DFT results

Q: What does r²SCAN give for CsIO3 (Pmn21)?
A: The maximum longitudinal piezoelectric coefficient e33* is 0.72 C m⁻², the largest longitudinal piezoelectric charge coefficient is 23.9 pC/N, the max. piezo charge constant d (shear mode) is 42.9 pC/N, the magnitude of the hydrostatic piezoelectric coefficient dh is 16.0 pC/N, the max. longitudinal piezo voltage constant g is 323 mV m/N and the square of the maximum thickness-mode electromechanical coupling factor is 19.6 %.

Task: estimate the r²SCAN result for barium monoaluminate (Ama2).
Answer: maximum longitudinal piezoelectric coefficient e33* 0.63 C m⁻², largest longitudinal piezoelectric charge coefficient 6.8 pC/N, max. piezo charge constant d (shear mode) 8.7 pC/N, magnitude of the hydrostatic piezoelectric coefficient dh 0.6 pC/N, max. longitudinal piezo voltage constant g 78.5 mV m/N and square of the maximum thickness-mode electromechanical coupling factor 3.7 %

Q: What does r²SCAN give for Ba3Sc2Ge4O14 (C2)?
A: The maximum longitudinal piezoelectric coefficient e33* is 0.45 C m⁻², the largest longitudinal piezoelectric charge coefficient is 6.3 pC/N, the max. piezo charge constant d (shear mode) is 11.0 pC/N, the magnitude of the hydrostatic piezoelectric coefficient dh is 0.7 pC/N, the max. longitudinal piezo voltage constant g is 59.1 mV m/N and the square of the maximum thickness-mode electromechanical coupling factor is 1.3 %.

Task: estimate the r2SCAN+rVV10 and r2SCAN result for ordered Mg0.75Zn0.25Te (P-43m).
Answer: maximum longitudinal piezoelectric coefficient e33* 0.12 C m⁻², largest longitudinal piezoelectric charge coefficient 2.9 pC/N, max. piezo charge constant d (shear mode) 4.9 pC/N, magnitude of the hydrostatic piezoelectric coefficient dh 0.0 pC/N, max. longitudinal piezo voltage constant g 40.1 mV m/N and square of the maximum thickness-mode electromechanical coupling factor 0.3 %

Task: estimate the r²SCAN result for the hafnium nickel ruthenium antimonide Hf2NiRuSb2 (I-42d).
Answer: maximum longitudinal piezoelectric coefficient e33* 0.31 C m⁻², largest longitudinal piezoelectric charge coefficient 2.1 pC/N, max. piezo charge constant d (shear mode) 3.7 pC/N, magnitude of the hydrostatic piezoelectric coefficient dh 0.0 pC/N, max. longitudinal piezo voltage constant g 9.8 mV m/N and square of the maximum thickness-mode electromechanical coupling factor 0.2 %

Task: estimate the r²SCAN result for ordered Cd0.2Zn0.8S (P3m1).
Answer: maximum longitudinal piezoelectric coefficient e33* 0.20 C m⁻², largest longitudinal piezoelectric charge coefficient 3.5 pC/N, max. piezo charge constant d (shear mode) 6.6 pC/N, magnitude of the hydrostatic piezoelectric coefficient dh 0.7 pC/N, max. longitudinal piezo voltage constant g 44.9 mV m/N and square of the maximum thickness-mode electromechanical coupling factor 0.5 %

Task: estimate the r2SCAN+U and HSE06 result for the vanadium tungsten oxide V5W3O20 (P1).
Answer: maximum longitudinal piezoelectric coefficient e33* 1.12 C m⁻², largest longitudinal piezoelectric charge coefficient 7.5 pC/N, max. piezo charge constant d (shear mode) 14.3 pC/N, magnitude of the hydrostatic piezoelectric coefficient dh 1.6 pC/N, max. longitudinal piezo voltage constant g 52.0 mV m/N and square of the maximum thickness-mode electromechanical coupling factor 2.8 %

Task: estimate the r²SCAN result for BaNdGaO4 (P212121).
Answer: maximum longitudinal piezoelectric coefficient e33* 0.04 C m⁻², largest longitudinal piezoelectric charge coefficient 0.6 pC/N, max. piezo charge constant d (shear mode) 3.1 pC/N, magnitude of the hydrostatic piezoelectric coefficient dh 0.0 pC/N, max. longitudinal piezo voltage constant g 3.5 mV m/N and square of the maximum thickness-mode electromechanical coupling factor 0.0 %

Q: What does r²SCAN give for the strontium lanthanum niobium oxide Sr3LaNb3O12 (R3)?
A: The maximum longitudinal piezoelectric coefficient e33* is 1.11 C m⁻², the largest longitudinal piezoelectric charge coefficient is 9.5 pC/N, the max. piezo charge constant d (shear mode) is 18.7 pC/N, the magnitude of the hydrostatic piezoelectric coefficient dh is 2.2 pC/N, the max. longitudinal piezo voltage constant g is 20.2 mV m/N and the square of the maximum thickness-mode electromechanical coupling factor is 1.2 %.

Task: estimate the r2SCAN+rVV10 and r2SCAN result for CaYAsSe (R3m).
Answer: maximum longitudinal piezoelectric coefficient e33* 0.15 C m⁻², largest longitudinal piezoelectric charge coefficient 1.3 pC/N, max. piezo charge constant d (shear mode) 2.6 pC/N, magnitude of the hydrostatic piezoelectric coefficient dh 0.2 pC/N, max. longitudinal piezo voltage constant g 7.9 mV m/N and square of the maximum thickness-mode electromechanical coupling factor 0.1 %

Q: What does r²SCAN give for SnGeO4 (I41md)?
A: The maximum longitudinal piezoelectric coefficient e33* is 0.12 C m⁻², the largest longitudinal piezoelectric charge coefficient is 0.5 pC/N, the max. piezo charge constant d (shear mode) is 1.1 pC/N, the magnitude of the hydrostatic piezoelectric coefficient dh is 0.3 pC/N, the max. longitudinal piezo voltage constant g is 5.0 mV m/N and the square of the maximum thickness-mode electromechanical coupling factor is 0.0 %.

Task: estimate the r²SCAN result for B2SeS2 (I41md).
Answer: maximum longitudinal piezoelectric coefficient e33* 0.25 C m⁻², largest longitudinal piezoelectric charge coefficient 1.9 pC/N, max. piezo charge constant d (shear mode) 1.8 pC/N, magnitude of the hydrostatic piezoelectric coefficient dh 1.6 pC/N, max. longitudinal piezo voltage constant g 32.6 mV m/N and square of the maximum thickness-mode electromechanical coupling factor 0.8 %

Q: What does r2SCAN+rVV10 and r2SCAN give for the barium calcium zinc antimonide BaCaZnSb2 (Cmc2_1)?
A: The maximum longitudinal piezoelectric coefficient e33* is 0.77 C m⁻², the largest longitudinal piezoelectric charge coefficient is 16.5 pC/N, the max. piezo charge constant d (shear mode) is 23.1 pC/N, the magnitude of the hydrostatic piezoelectric coefficient dh is 3.7 pC/N, the max. longitudinal piezo voltage constant g is 87.9 mV m/N and the square of the maximum thickness-mode electromechanical coupling factor is 5.4 %.

Task: estimate the r²SCAN result for ScAl7N8 (Cm).
Answer: maximum longitudinal piezoelectric coefficient e33* 1.70 C m⁻², largest longitudinal piezoelectric charge coefficient 7.9 pC/N, max. piezo charge constant d (shear mode) 9.4 pC/N, magnitude of the hydrostatic piezoelectric coefficient dh 1.6 pC/N, max. longitudinal piezo voltage constant g 74.7 mV m/N and square of the maximum thickness-mode electromechanical coupling factor 9.5 %

Q: What does r2SCAN+rVV10 and r2SCAN give for Hg3ZnS4 (P-43m)?
A: The maximum longitudinal piezoelectric coefficient e33* is 0.83 C m⁻², the largest longitudinal piezoelectric charge coefficient is 17.0 pC/N, the max. piezo charge constant d (shear mode) is 29.5 pC/N, the magnitude of the hydrostatic piezoelectric coefficient dh is 0.0 pC/N, the max. longitudinal piezo voltage constant g is 89.1 mV m/N and the square of the maximum thickness-mode electromechanical coupling factor is 3.9 %.